[DFT (r2SCAN)] intermetallic Ti₆AlSn in #187: resistivity × MFP, worst axis = 30.2 ×10⁻¹⁶ Ω m²
[DFT (r2SCAN)] Pd6SbTe2 in I4mm: atomic volume = 19.2 Å³ per atom
[PBEsol+DMFT] Pt6NiBi in P4/mmm: maximum PM-phase persistent d-shell moment = 0.777 Bohr magnetons, max. instantaneous d moment = 1.037 Bohr magnetons
[DFT (r2SCAN)] CaB₂O₄(I), absolute temperature 300 K: 90% thermal conductivity accumulation frequency = 801 1/cm
[DFT (r2SCAN)] TaMo₄C (tantalum molybdenum carbide) in #129: ΔE_f = -0.24 eV atom⁻¹
[r2SCAN+rVV10] NH₄NaPO₃F·H₂O in #7: average QTAIM atomic volume of Na = 8.3 Å³, average QTAIM atomic volume of P = 2.9 Å³, average QTAIM atomic volume of O = 17.9 Å³, average QTAIM atomic volume of N = 16.6 Å³, average QTAIM atomic volume of H = 2.3 Å³, average QTAIM atomic volume of F = 15.3 Å³
[TM] MgNa₄Si₂Se₆ in #5, neutral selenium-site vacancy (site 1 of 3), vs. pure elements, 26 atoms/cell (remark: doubtful: it includes the strain energy of another functional's geometry): ΔE_f = 2.75 eV
[r2SCAN+rVV10] C₂₀H₂₄N₂O₁₄Rb₂ in #2: m_h* (14° from a*) = 0.88 m0, hole effective mass at 12° from the b axis = 1.8 m0